Calculated properties

HgCuAgGeTe4(213) slab (#82) by r2SCAN => specific surface energy 0.34 J/m2
ZrTe (#129) by r²SCAN+rVV10 => R at λ = 450 nm 35 %, R at λ = 550 nm 43 %, R at λ = 633 nm 41 %, R at λ = 650 nm 41 %
AuPd2Co (#166) by r²SCAN + SOC => magnetocrystalline anisotropy K 1.87 MJ/m³, magneto-crystalline anisotropy energy E_MCA 0.69 meV per magnetic atom, magnetic anisotropy field H_K 9.2 T, magnetic hardness parameter √(K/(μ₀M_s²)) 2.99, upper limit of the energy product 52 kJ/m³, spin-only magnetisation 0.51 T
C28H26Ge2 (P-1) by HSE06+D3 (remark: doubtful: the k-points may have missed a band edge, or a crossing of bands) => theoretical band-gap energy 1.60 eV
Cs3Er2PuS6 (C2/m) by r²SCAN+rVV10 => NN Er–S separation 2.74 Å, NN Pu–S separation 2.81 Å, NN Cs–S separation 3.42 Å
C8H8N4S (P-1) by r²SCAN+rVV10 => average Bader volume of C 9.7 Å^3, average Bader volume of H 5.0 Å^3, average Bader volume of N 12.5 Å^3, average Bader volume of S 31.6 Å^3
KYO2 (R-3m) by r2SCAN => mean on-site force constant Φ_ii of K 53 N/m, mean on-site force constant Φ_ii of Y 236 N/m, mean on-site force constant Φ_ii of O 129 N/m
OsFr5O6 (#12) by r2SCAN => E_above_hull 11 meV/atom, ρ 8.25 g/cm^3, formation energy with SOC -1.399 eV atom⁻¹
Ni6Si5 (#11) by r2SCAN => NN Ni–Si separation 2.19 Å
K4Cu3CdF12 (Im-3m) by r²SCAN+U => principal component of the electric field gradient at the potassium site 1.44 ×10²¹ V/m², asymmetry parameter of the electric field gradient at K 0.01, unsigned quadrupole coupling constant (QCC) of K 2.10 MHz, highest-frequency K NQR line 1.05 MHz, principal component of the electric field gradient at the copper site 32.5 ×10²¹ V/m², asymmetry parameter of the electric field gradient at Cu 0.05
chalcopyrite CuBSe2, Cu 2p3/2 photoelectron line by HSE06 => binding energy relative to the valence band maximum 930.02 eV
Fe2CrTi3P6O24 (#1) by r²SCAN+U => average net Bader charge per Fe atom 1.57 e, average net Bader charge per Cr atom 2.02 e, average net Bader charge per Ti atom 2.38 e, average net Bader charge per P atom 3.91 e, average net Bader charge per O atom -1.49 e
CuNiHf4As2 (#6) by r2SCAN => electronic density of states N(E_F) with SO coupling 0.58 per eV per atom
Ag2BaSiTe3S (#8), p-type conduction by r²SCAN + SOC (remark: The undoped crystal's own electrons and holes change the coefficient by 10 μV/K or more up to 10¹⁸ per cm³ at 900 K, and the second set's often at heavier doping and lower temperature too. Those values hang on the gap, and on giving electrons and holes the same relaxation time. r2SCAN usually makes a gap too narrow. HSE06 gives these bands a gap of 1.28 eV) => max. power factor/τ (T = 300 K) 4.5 ×10¹⁰ W/(m K² s), max. power factor/τ (T = 600 K) 14 ×10¹⁰ W/(m K² s), max. power factor/τ (T = 900 K) 23 ×10¹⁰ W/(m K² s)
Dy2LiCsS4 (#63) by r²SCAN+rVV10 => electron m* (∥ a) 0.28 m0, m_e*[010] 0.82 m0, electron m* (∥ c) 1.5 m0
CsAgCl3 (I4/mmm) by r²SCAN+rVV10 => σ_abs/V for a small spherical nanoparticle in water at λ = 400–700 nm 17 μm²/μm³, σ_abs/V for a small spherical nanoparticle in water at λ = 700–1350 nm 34 μm²/μm³
Co2KAs2 (#139) by r2SCAN => L* value 69, redness (a*) 15, CIELAB b* (+ yellow, − blue) 2, chroma in the CIE L*a*b* colour space 15
YSn2 (Cmcm), (001) surface, ending in half a plane of YSn2 over YSn2 by r2SCAN => vacuum work function 4.12 eV
Ge2TiNbO6 (#146) by HSE06 (remark: doubtful: a missing or small moment may come from starting with too little spin, or none) => D(E) averaged from about 0.2 eV below to about 0.2 eV above E_F 0.362 states/eV per atom
Pd2Ba2Ge (#43) by r2SCAN => N_5d(E_F) of Ba in states/(eV·Ba atom) 0.11, N_4d(E_F) of Pd in states/(eV·Pd atom) 0.022, N_4s(E_F) of Ge in states/(eV·Ge atom) 0.007, N_4p(E_F) of Ge in states/(eV·Ge atom) 0.048
Ca5Ge2Te2 (#64) by r²SCAN+rVV10 => electron m* (∥ c) 0.64 m0, m_e*[010] 0.74 m0, electron m* (∥ a) 6.0 m0
Cs2UO2F4 (C2/m) by HSE06 => theoretical smallest direct band-gap energy E_g,dir 5.04 eV, theoretical band gap including spin-orbit coupling 4.67 eV, theoretical direct gap E_g,dir with spin-orbit coupling included 4.70 eV
fcc Rh(111) grown on SiO2(100) [I-42d] by r²SCAN+rVV10 => shortest interatomic distance across the interface 2.08 Å
O_i at the C49-TiSi2(021)/Si(110) interface, 1.19×10¹⁴/cm² by r2SCAN (remark: another sort of site lies lower; an idealized interface; this method failed its lab check) => electron SBH 0.37 eV, Φ_Bp 0.41 eV